First-principles data

Within DFT (PBEsol), CuAu-I-type MnNi (remark: doubtful: it relaxed to a cell whose proportions differ from the given one's by over 8%) is found to have a unit cell volume of 21.91 Å³, a number of formula units Z of 1 and a volume per atom of 10.96 Å³.
InGaV₂O₈ (space group #12) was studied in r2SCAN+D3(BJ)-ATM, where its unit cell volume equals 296.5 Å³ and its number of atoms in the cell equals 24.
Al₅InP₆ (space group #8) was studied in PET-OMAD-S+D3(BJ) (machine-learned potential), where its unit cell volume equals 495.7 Å³ and its number of formula units Z equals 2.
Within PET-OMat-S (machine-learned potential), Nb₂AsP (space group #44) is found to have a unit cell volume of 136.1 Å³, a number of atoms in the cell of 8 and a volume per atom of 17.01 Å³.
Within SCAN, delta-titanium hydride is found to have a unit cell volume (Z = 4) of 84.99 Å³.
Zn₂Sn₂P₂BiSb (space group #1) was studied in r2SCAN meta-GGA, where its unit cell volume (Z = 1) equals 217.1 Å³ and its volume per atom equals 27.14 Å³.
CrSnSe₃ (space group #148) was studied in r2SCAN+rVV10, where its unit cell volume (hexagonal axes, 30 atoms) equals 716.1 Å³ and its volume per atom equals 23.87 Å³.
Within HSE06 hybrid DFT, Ag₂Cu₄BiAsSe₈ (space group #38) is found to have a unit cell volume (32 atoms) of 771.8 Å³.
Within r2SCAN+SOC, YSc2In3Te4S2 (space group C2) is found to have a unit cell volume (24 atoms) of 704.8 Å³ and a volume per atom of 29.37 Å³.
TiNb5 (space group P-6m2) was studied in HISS, where its unit cell volume (Z = 1) equals 108.9 Å³.
Co₃Ga (space group #139) was studied in PET-OMat-S (machine-learned potential), where its unit cell volume (Z = 2) equals 91.50 Å³ and its volume per atom equals 11.44 Å³.
Within r2SCAN+rVV10, Be₇C₂N₂ (space group #115) is found to have a unit cell volume of 74.58 Å³ and a number of atoms in the cell of 11.
Within DFT (PBEsol), Zr₂Ni₄GaSb (space group #164) is found to have a unit cell volume of 118.9 Å³, a number of formula units Z of 1 and a volume per atom of 14.86 Å³.
Within r2SCAN meta-GGA, GaRhO3 (space group R3c) is found to have a unit cell volume (hexagonal axes) of 304.5 Å³ and a number of atoms in the cell of 30.
Within HSEsol, tetragonal pentamolybdenum trisilicide (space group #140) is found to have a unit cell volume (Z = 4) of 441.9 Å³.
Within r2SCAN meta-GGA, Ce₃Pd₄Si₄ (space group #71) is found to have a unit cell volume (Z = 2) of 435.2 Å³.
Within r2SCAN+U, chromium(II,III) oxide (space group #71) is found to have a unit cell volume of 145.3 Å³, a number of atoms in the cell of 14 and a volume per atom of 10.38 Å³.
Hg₂Mg₃ZnS₄Se₂ (space group #6) was studied in r2SCAN meta-GGA, where its unit cell volume equals 291.6 Å³, its number of atoms in the cell equals 12 and its volume per atom equals 24.30 Å³.
Cd₃Se₂S (space group #22) was studied in r2SCAN meta-GGA, where its unit cell volume equals 665.2 Å³, its number of atoms in the cell equals 24 and its volume per atom equals 27.71 Å³.
Within DFT (PBE), K₂PtP₂ (space group #63) is found to have a unit cell volume (20 atoms) of 510.4 Å³.
CsCa₃Cu₄Cl₁₂ (space group #155) was studied in r2SCAN+U+rVV10, where its unit cell volume (hexagonal axes) equals 1711 Å³ and its number of atoms in the cell equals 60.
Within MEAM (force field), Mn₆Fe₃CoNi₂ (space group #8) is found to have a unit cell volume of 284.6 Å³, a number of atoms in the cell of 24 and a volume per atom of 11.86 Å³.
SrCo₃O₄ (space group #65) was studied in r2SCAN meta-GGA, where its unit cell volume equals 209.1 Å³ and its number of formula units Z equals 2.
SrLuCuS₃ (space group #63) was studied in DFT (PBE), where its unit cell volume (24 atoms) equals 512.4 Å³.